Simulation summary

[BEEF-vdW] Ga4As2PSb in I-4: cell volume = 396.4 Å³, number of atoms in the cell = 16
[MACE-MPA-0 (machine-learned potential)] SnHf2O6 in P-3m1: cell volume (9 atoms) = 98.78 Å³
[r2SCAN meta-GGA] Hf2SiGe3 in C2: cell volume = 205.5 Å³, number of formula units Z = 2
[HSE06 hybrid DFT] WVTi in I4mm: cell volume (6 atoms) = 91.23 Å³
[MACE-MPA-0 (machine-learned potential)] ZnCd2S3 in I-4m2: cell volume (Z = 2) = 289.2 Å³
[r2SCAN meta-GGA] ThPt2Se4 in I41/a: cell volume (Z = 4) = 650.4 Å³
[optB86b-vdW] FeCo2Ga in Fm-3m: cell volume (16 atoms) = 182.2 Å³, volume per atom = 11.38 Å³
[r2SCAN meta-GGA] Ga3PtRu2 in P4/mmm: cell volume = 83.10 Å³, number of formula units Z = 1
[MACE-MPA-0 (machine-learned potential)] BaBiO3 in Pm-3m: cell volume = 86.57 Å³, number of formula units Z = 1, volume per atom = 17.31 Å³
[PET-OMAD-S (machine-learned potential)] CaP4 in P21/c: cell volume = 224.5 Å³, number of formula units Z = 2
[r2SCAN meta-GGA] ZrHfN in Pmn21: cell volume = 94.38 Å³, number of formula units Z = 2
[DFT (PBE)] AlInScN3 in Imm2: cell volume (Z = 2) = 133.2 Å³, volume per atom = 11.10 Å³